Computed values

1. monoclinic CrO4Se in C2/c: DFT (PBEsol) unit cell volume (24 atoms) 370.6 Å³